Compound, Symmetry, Functional, Result
LiSrZnF6, P312, DFT-PBEsol, volume of the conventional unit cell 119.5 Å³; number of formula units Z 1; volume per atom 13.28 Å³
Nb3Au, Pm-3n, PET-OMAD-S (machine-learned potential), volume of the conventional unit cell 138.5 Å³; number of atoms in the cell 8
CoZrNb2S6, P6322, DFT-r2SCAN, unit cell volume 364.8 Å³; number of formula units Z 2; volume per atom 18.24 Å³
TiWRu2, Pmma, DFT-PBE, conventional cell volume 118.3 Å³; number of formula units Z 2
La2PtGe, Amm2, rMS-RPBEl, conventional cell volume (8 atoms) 208.7 Å³; volume per atom 26.09 Å³
Mg2Zn3Te2O3, P1, DFT-HSE06, cell volume V (Z = 1) 174.4 Å³; volume per atom 17.44 Å³
WSTe, R3m, PBE+D3(BJ), "conventional cell volume (hexagonal axes, Z = 3) 183.1 Å³"
niobium monotelluride, P63/mmc, DFT (LDA), unit cell volume (Z = 2) 82.14 Å³
BaPb5O6, C2/m, DFT-r2SCAN, volume of the conventional unit cell 456.2 Å³; number of atoms in the cell 24
marcasite-type osmium diantimonide, -, rev-vdW-DF2, volume of the unit cell 130.9 Å³; number of formula units Z 2
V2CSb, P63/mmc, DFT-r2SCAN, cell volume 108.4 Å³; number of atoms in the cell 8
stannite-type Cu2HgGeS4, -, MACE-MPA-0+D3(BJ) (machine-learned potential), volume of the conventional unit cell 314.6 Å³; number of formula units Z 2
Cd2Pb2Se3Te, P3m1, DFT-r2SCAN, cell volume V 284.2 Å³; number of formula units Z 1
Sc2Mo3Ge4, Pnma, DFT-r2SCAN, unit cell volume 592.9 Å³; number of formula units Z 4
In5BP3Sb3, P3m1, DFT-PBEsol, conventional cell volume 329.6 Å³; number of formula units Z 1
ordered RhSn1.5Ge0.5, Fmm2, DFT-r2SCAN, conventional cell volume 450.1 Å³; number of atoms in the cell 24; volume per atom 18.75 Å³
GaAl4BP6, Cm, GFN1-xTB (tight binding), cell volume V 478.6 Å³; number of formula units Z 2
Pt2Mo-type MoNi2, Immm, DFT-PBEsol, unit cell volume 71.33 Å³; number of formula units Z 2; volume per atom 11.89 Å³
LiNi4Sb, F-43m, DFT-r2SCAN, volume of the unit cell 303.2 Å³; number of formula units Z 4; volume per atom 12.63 Å³
Cs2FeF5, P4/mmm, DFT-PBEsol, volume of the unit cell (Z = 1) 170.8 Å³
o'-P2O5, Pnma, r²SCAN+rVV10, unit cell volume 317.0 Å³; number of atoms in the cell 28
fcc argon, -, HSE06+D3, cell volume V (4 atoms) 176.5 Å³
YPd2Al, P63/mmc, DFT-r2SCAN, cell volume V 149.7 Å³; number of atoms in the cell 8
PuBrF6, C2/m, r²SCAN+rVV10, unit-cell volume (16 atoms) 275.5 Å³; volume per atom 17.22 Å³
CoIr4Al5, P4/mmm, DFT-r2SCAN, unit cell volume 130.3 Å³; number of formula units Z 1
SrP3, C2/m, r²SCAN+rVV10, volume of the unit cell 350.7 Å³; number of formula units Z 4
ScGaN2, R-3m, optB88-vdW, cell volume V (hexagonal axes) 126.8 Å³; number of formula units Z 3
AcAg16Ga8Al7Se32, P-4, HSEsol, unit cell volume (64 atoms) 1574 Å³; volume per atom 24.59 Å³
Ca3ScNSb2, Immm, BEEF-vdW, unit cell volume 347.7 Å³; number of atoms in the cell 14
LiBa4Ta3N8, P21/c, DFT-r2SCAN, volume of the conventional unit cell 1161 Å³; number of formula units Z 4
LiCa3OsO6, R-3c, DFT-r2SCAN, "volume of the unit cell (hexagonal axes, Z = 6) 796.6 Å³"
Ba2TiSnO6, Fm-3m, rigid-ion Morse (force field), unit cell volume 536.0 Å³; number of atoms in the cell 40